Simulation summary

compound  symmetry  functional  remark  result  lab value
AgErBaS3  C2/m  DFT-r2SCAN  -  vibrational entropy at 50 K 39.0 J/(mol K); vibrational entropy at 100 K 93.6 J/(mol K); vibrational entropy at 200 K 176.4 J/(mol K); vibrational entropy at 298 K 231.0 J/(mol K); vibrational entropy at 600 K 333.0 J/(mol K); vibrational entropy at 1000 K 408.6 J/(mol K)  -
LaSr5Te6  C2/m  r2SCAN+rVV10  -  ΔE_hull 28 meV/atom; E_coh per atom 4.39 eV per atom; electronic DOS g(EF) 0.25 per eV per atom; bare electronic specific heat coefficient γ 7.2 mJ/(mol K²); mass density 5.14 g/cc; heat of formation with spin-orbit effects included -1.971 eV per atom  -
Ga3MoTi4  I4/mmm  DFT-r2SCAN  -  ΔE_hull 43 meV/atom; E_coh per atom 4.57 eV per atom; electronic DOS g(EF) 0.58 per eV per atom; bare electronic specific heat coefficient γ 10.96 mJ/(mol K²); mass density 6.63 g/cc  -
ScVO4  P2/c  DFT-PBEsol  -  frequency of the lowest Γ-point optical mode (negative values denote imaginary frequencies) 91.57 1/cm; linear CTE α_avg (300 K) 14.45 10⁻⁶/K; Grüneisen constant γ at 300 K 2.170; isobaric heat capacity at 300 K 113.04 J/(mol K); absolute entropy at 298.15 K 97.50 J/(mol K)  ScVO4 (zircon, I41/amd): linear thermal expansion coefficient = 3.9 10⁻⁶/K (along a, 293 to 1473 K, high-temperature XRD)
Bi2Sr2Ba2O  I4/mmm  r2SCAN+rVV10  -  Cv(50 K) 95.2 J/(mol K); Cv(100 K) 140.0 J/(mol K); Cv(200 K) 163.1 J/(mol K); Cv(298 K) 168.7 J/(mol K); Cv(600 K) 172.9 J/(mol K); Cv(1000 K) 174.3 J/(mol K)  -
MnMgNa2F6  Pna21  a learned potential, harmonic, on a structure that the potential relaxed and DFT didn't  -  upper-to-lower edge frequency ratio of the lowest phonon band gap (machine-learning potential, 1 if no gap) 1; zero-point energy from a machine-learned potential 48.1 meV/atom; vibrational entropy at 298 K from a machine-learning potential 246 J/(mol K)  -
Nb3Cs2O5Cl7  C2/c  r2SCAN+rVV10  -  vibrational entropy at 50 K 85 J/(mol K); vibrational entropy at 100 K 206 J/(mol K); vibrational entropy at 200 K 400 J/(mol K); vibrational entropy at 298 K 539 J/(mol K); vibrational entropy at 600 K 811 J/(mol K); vibrational entropy at 1000 K 1022 J/(mol K)  -
Eu2F5  C2/c  DFT-r2SCAN  -  ΔE_hull 23 meV/atom; E_coh per atom 5.44 eV per atom; electronic DOS g(EF) 1.51 per eV per atom; bare electronic specific heat coefficient γ 24.99 mJ/(mol K²); mass density 6.54 g/cc  -
ZnInGa2  P21/m  DFT-r2SCAN  -  ΔE_hull 89 meV/atom; E_coh per atom 2.30 eV per atom; electronic DOS g(EF) 0.32 per eV per atom; bare electronic specific heat coefficient γ 3.00 mJ/(mol K²); mass density 6.82 g/cc  -
PtBa3Ge3  C2/m  DFT-r2SCAN  -  ΔE_hull 113 meV/atom; E_coh per atom 4.08 eV per atom; electronic DOS g(EF) 0.35 per eV per atom; bare electronic specific heat coefficient γ 5.81 mJ/(mol K²); mass density 6.61 g/cc; heat of formation with spin-orbit effects included -0.729 eV per atom  -
MgAs2O6  P63/mcm  DFT-r2SCAN  -  Cv(50 K) 11.7 J/(mol K); Cv(100 K) 45.0 J/(mol K); Cv(200 K) 108.9 J/(mol K); Cv(298 K) 151.2 J/(mol K); Cv(600 K) 200.7 J/(mol K); Cv(1000 K) 215.1 J/(mol K)  -
MnPd7  Fm-3m  DFT-r2SCAN  -  vibrational entropy at 50 K 27.2 J/(mol K); vibrational entropy at 100 K 98.4 J/(mol K); vibrational entropy at 200 K 212.0 J/(mol K); vibrational entropy at 298 K 286.4 J/(mol K); vibrational entropy at 600 K 422.4 J/(mol K); vibrational entropy at 1000 K 524.0 J/(mol K)  -
Mn  Fm-3m  PBEsol+DMFT  -  Sommerfeld parameter γ 6.240 mJ/(mol K²)  Mn (phase not stated): Sommerfeld coefficient = 13.8 mJ/(mol K²) (2 to 4 K)
HfGeS3  Pnma  r2SCAN+rVV10  -  vibrational entropy at 50 K 22.0 J/(mol K); vibrational entropy at 100 K 55.5 J/(mol K); vibrational entropy at 200 K 115.0 J/(mol K); vibrational entropy at 298 K 158.5 J/(mol K); vibrational entropy at 600 K 241.0 J/(mol K); vibrational entropy at 1000 K 304.0 J/(mol K)  -
a-Se0.58Sb0.24As0.18  -  r2SCAN+rVV10  a learned potential made the glass  phonon entropy Sph (T = 300 K) 5.28 k_B per atom; zero point energy EZP 23.5 meV/atom  -
Cr2MnS4  C2/m  r2SCAN, quasi-harmonic to first order, at constant pressure, with the electrons' part, if any  -  CP (r²SCAN, T = 300 K) 157.5 J/(mol K)  -